First-principles data

With GFN1-xTB (tight binding), we obtain for GeSi₁₀C [P3m1] (ε_biax = +1.5% in the (112̄0) plane) a strain energy of 1.017 meV per atom and an average in-plane stress (tensile positive) of 0.863 GPa.
Calculations on Zr₂Pt₂S₂Te₃Se₃ [Cm] with MS-PBEl (remark: doubtful: it includes the strain energy of another functional's geometry) yield a formation energy of -0.71 eV/atom.
Calculations on the point defect Oᵢ in calcium titanate-type MgAl₂O₄ with r²SCAN with HSE06 band edges (remark: further charges may be stable) yield a full width at half maximum of the emission band at 300 K for hole capture at charge -1 of 1.05 eV.
Calculations on MgSc₂Se₂Te₂ [C2] with DFT-PBEsol yield a m_e* of 1.32 m0.
In the lab, CdSnP2 (I-42d) shows an electronic permittivity of 10 (chalcopyrite, 300 K, unpolarized, infrared). Calculations on chalcopyrite CdSnP₂ (structure relaxed with r2SCAN+rVV10) with r²SCAN+rVV10 with independent particles and G0W0's gap yield an optical dielectric constant of 10.1.
Calculations on Ag2PO4 [I4/mmm] with DFT (r2SCAN) (remark: may be too low, without LO-TO splitting) yield a highest lattice vibrational frequency of 998 cm^-1.
With DFT (r2SCAN), we obtain for NbNi₆Zn₅ [P2/m] a reflectivity at 450 nm of 54 %, a reflectivity at 550 nm of 58 %, a reflectivity at 633 nm of 59 % and a reflectivity at 650 nm of 59 %.
Calculations on TaPdTe₅ [Cmcm] with r²SCAN+rVV10 yield a palladium 4d density of states at the Fermi energy per eV per palladium atom of 0.16, a tantalum 5d density of states at the Fermi energy per eV per tantalum atom of 0.20, a tellurium 5s density of states at the Fermi energy per eV per tellurium atom of 0.012 and a tellurium 5p density of states at the Fermi energy per eV per tellurium atom of 0.24.
Calculations on NpO₂(IO₃)₂ [P2₁/c] with r²SCAN+rVV10 yield a formation energy of -1.30 eV/atom.
Calculations on Y₂FePt₃Si₄ [P4̄m2] with DFT (r2SCAN) yield a net magnetic moment μ of 0.00 Bohr magnetons per atom.
With HSE06+D3, we obtain for C₂H₈ClN₅O [P1̄] (at a pressure of 6 GPa) a unit-cell edge length a of 5.565 Å, a b lattice parameter of 5.829 Å, a c of 8.446 Å, a ρ of 1.934 g/cm³, an average nearest-neighbour interatomic distance of 1.131 Å and a d_min(O–first shell) of 0.975 Å.
With SCAN, we obtain for Mg₅SSeTe₃ [R3m] (-1.6% [0001] uniaxial strain) a calculated energy band gap of 2.30 eV.
With DFT (r2SCAN), we obtain for MgMnCo₂ [P4/mmm] a magnitude of C_Q(Mn) of 15.7 MHz, a highest zero-field quadrupole resonance frequency of the Mn nuclei of 4.39 MHz, a V_zz(Co) of -3.01 ×10²¹ V/m², a η_Q(Co) of 0.93, a magnitude of C_Q(Co) of 30.5 MHz and a highest zero-field quadrupole resonance frequency of the Co nuclei of 5.94 MHz.
Measurements on NbPt (phase not stated) find a band gap of 0 eV (a metal, no gap). With DFT (LDA), we obtain for NbPt [R3̄m] a calculated energy band gap of 0.00 eV.
Calculations on Na3PrTm2S6 [C2/m] with DFT (r2SCAN) (remark: 4f levels left out) yield a hull distance of 9 meV per atom and a ρ of 4.47 g/cm³.
With DFT-PBEsol, we obtain for an YPt₂Pd₃(0001) slab [R3̄m] (21.1 Å thick film) a work function φ of 4.23 eV.
With DFT (r2SCAN), we obtain for Ti₂NiB₂ [Cmmm] a d ln μ/d ln V of the magnetic moment μ of 8.86 and a B of 212 GPa.
With r²SCAN+U, we obtain for Ca₂FeAl₂HSi₄BO₁₆ [P1̄] a V_zz(Fe) of 16.8 ×10²¹ V/m², a η_Q(Fe) of 0.31, a V_zz(H) of 3.71 ×10²¹ V/m², a η_Q(H) of 0.01, a magnitude of C_Q(H) of 0.256 MHz and a highest zero-field quadrupole resonance frequency of the H nuclei of 0.193 MHz.
With r²SCAN+rVV10, we obtain for Ba₂ScAlSe₅ [Cmc2₁] a magnitude of C_Q(Al) of 4.90 MHz and a highest zero-field quadrupole resonance frequency of the Al nuclei of 1.38 MHz.
With DFT (r2SCAN), we obtain for TaMnIr₂ [P4/mmm] a compression modulus of 248 GPa.
With r²SCAN+U, we obtain for Cu₄MgGa₂Al₂O₄(AsO₄)₄ [P1] a number of 3p electrons per aluminum atom in filled states of 0.7, a band center ε_3p − E_F of occupied Al states of -6.02 eV, a number of 4s electrons per arsenic atom in filled states of 0.5, a band center ε_4s − E_F of occupied As states of -11.31 eV, a number of 4p electrons per arsenic atom in filled states of 1.2 and a band center ε_4p − E_F of occupied As states of -7.47 eV.
With r²SCAN+rVV10, we obtain for BaCN₂ [C2/m] a calculated energy band gap of 3.17 eV.
With r²SCAN+rVV10, we obtain for Ag₂Au₃S₃ [C2] a η_Q(Ag) of 0.96.
Calculations on AgZnAsO4 [I-4] (+1.5% biaxial strain in the (001) plane) with HSE06+BSE yield an E_b (lowest direct exciton) of 0.619 eV, a photon energy of the first optically allowed exciton resonance of 2.779 eV and a refractive index at 589 nm including excitonic effects of 1.947.
With DFT (r2SCAN), we obtain for TiNbRhIr [I4̄m2] a magnitude of C_Q(Nb) of 7.94 MHz, a highest zero-field quadrupole resonance frequency of the Nb nuclei of 1.32 MHz, a V_zz(Rh) of 4.18 ×10²¹ V/m² and a η_Q(Rh) of 0.00.
With DFT (r2SCAN), we obtain for TiNb₅Pt₂ [P4̄m2] a compression modulus of 211 GPa.
Calculations on Cu₃Au₁₂Al [P4/mmm] with DFT (r2SCAN) yield a copper 3d density of states at the Fermi energy per eV per copper atom of 0.075, a gold 5d density of states at the Fermi energy per eV per gold atom of 0.11 and an aluminum 3p density of states at the Fermi energy per eV per aluminum atom of 0.48.
Calculations on PbTi2O5 [C2] (on the lattice of BaTi2O5) with DFT (r2SCAN) yield a lowest optical-branch frequency at the BZ center (negative for an imaginary mode) of -45.31 cm^-1.
Calculations on Ba3Ag2In9 [Immm] with DFT (r2SCAN) yield an elastic stiffness C11 of 82.4 GPa, an elastic stiffness C12 of 32.9 GPa, an elastic stiffness C13 of 20.1 GPa, an elastic stiffness C22 of 60.9 GPa, an elastic stiffness C23 of 25.9 GPa and an elastic stiffness C33 of 74.3 GPa.
With hybrid DFT (HSE06), we obtain for Mg_Al-Hᵢ in α-Al₂O₃ [R3̄c] an association energy (energy cost of separating the pair) for Fermi energy at the valence band edge of 0.59 eV, an association energy (energy cost of separating the pair) for Fermi energy at mid-gap of 0.75 eV, an association energy (energy cost of separating the pair) for Fermi energy at the conduction band edge of -0.33 eV and an association energy (energy cost of separating the pair) for neutral pair from neutral constituents of 6.12 eV.
With r²SCAN with HSE06 band edges, we obtain for Nb on Dy's site in DyNbO4 [I41/a] (in the growth that favours it most) (remark: further charges may be stable) a defect formation enthalpy with the Fermi energy at midgap of -0.69 eV.
Calculations on holes in KBa₄Sb₃O [I4/mcm] with r²SCAN+SOC (remark: The undoped crystal's own electrons and holes change the coefficient by 10 μV/K or more up to 10¹⁸ per cm³ at 900 K, and the second set's often at heavier doping and lower temperature too. Those values hang on the gap, and on giving electrons and holes the same relaxation time. r2SCAN usually makes a gap too narrow. HSE06 gives these bands a gap of 1.59 eV) yield a Seebeck coefficient (1e+18 cm⁻³ doping, 300 K) of 710 uV/K, a Seebeck coefficient (1e+19 cm⁻³ doping, 300 K) of 512 uV/K, a Seebeck coefficient (1e+20 cm⁻³ doping, 300 K) of 314 uV/K and a Seebeck coefficient (1e+21 cm⁻³ doping, 300 K) of 113 uV/K.